Simulation summary

When BaSr (Fd3̄m) is calculated with GGA-PBEsol, the unit cell volume is 873.0 Å³ and the number of formula units Z is 8. We ran LDA on Pb₂CGe (P3m1) and found that its conventional cell volume is 91.39 Å³ and its number of atoms in the cell is 4. We ran HISS on BaGa (P1̄) and found that its conventional cell volume (8 atoms) is 270.8 Å³ and its volume per atom is 33.84 Å³. When magnesium silicon phosphide (P2₁/c) is calculated with r²SCAN, the unit cell volume is 312.2 Å³ and the number of atoms in the cell is 16. We ran HSE on Na2HgI4 (P-4m2) and found that its cell volume V (Z = 1) is 281.8 Å³ and its volume per atom is 40.25 Å³. We ran mBEEF on Ni2GeSi (P4/nmm) and found that its unit cell volume is 95.80 Å³ and its number of formula units Z is 2. We ran r2SCAN+D3(BJ) on W₂Mo₂S₂Te₅Se (Cm) and found that its volume of the unit cell is 563.6 Å³, its number of atoms in the cell is 24 and its volume per atom is 23.48 Å³. When Ba3Si4P6 (P21/m) is calculated with HSE, the conventional cell volume is 628.9 Å³ and the number of formula units Z is 2. We ran GGA-PBEsol on Ti₃N (R3̄c) and found that its conventional cell volume (hexagonal axes) is 322.2 Å³ and its number of formula units Z is 6. We ran GGA-PBE on spinel silicon nitride and found that its cell volume (56 atoms) is 472.8 Å³. When Zr₃Ni₄Ge₂Si₂ (Immm) is calculated with r²SCAN, the volume of the conventional unit cell (Z = 2) is 319.6 Å³. When K3NaGe4O6 (R3) is calculated with r²SCAN, the cell volume (hexagonal axes) is 739.2 Å³, the number of atoms in the cell is 42 and the volume per atom is 17.60 Å³. We ran r²SCAN on B₂CN (P4̄m2) and found that its unit cell volume (Z = 1) is 25.08 Å³ and its volume per atom is 6.270 Å³. We ran PET-OMat-S (machine-learned potential) on Zr₃Te₂Se (R32) and found that its cell volume V (hexagonal axes) is 413.4 Å³ and its number of formula units Z is 3. We ran HSE on Ba₄SrO₅ (I4/m) and found that its unit-cell volume (20 atoms) is 407.2 Å³. When La₂Lu₂Te₂SeS (P2/m) is calculated with GGA-PBEsol, the unit cell volume is 211.1 Å³ and the number of atoms in the cell is 8. We ran LDA on IrWO₅ (I4mm) (remark: doubtful) and found that its unit cell volume (Z = 2) is 231.3 Å³. When NiCo₂B (Pnma) is calculated with GGA-PBEsol, the unit-cell volume is 144.7 Å³, the number of atoms in the cell is 16 and the volume per atom is 9.041 Å³. We ran MACE-MPA-0 (machine-learned potential) on Bi2CoAlO6 (P4/mmm) and found that its conventional cell volume (Z = 1) is 111.3 Å³. When calcium disulfide (Immm) is calculated with LAK, the unit-cell volume is 144.1 Å³ and the number of atoms in the cell is 6. When Ca2Zn2Ga (C2/c) is calculated with r²SCAN, the unit cell volume is 445.0 Å³, the number of formula units Z is 4 and the volume per atom is 22.25 Å³. When HfTiPd (P4/nmm) is calculated with HISS+SOC, the unit cell volume is 105.7 Å³ and the number of atoms in the cell is 6. We ran PET-MAD-S 1.6+D3(BJ) (machine-learned potential) on LaSO (Cmce) and found that its conventional cell volume (Z = 8) is 459.0 Å³ and its volume per atom is 19.13 Å³. We ran SCAN on Si3Sb4 (Fd-3m) and found that its cell volume V is 1453 Å³ and its number of atoms in the cell is 56.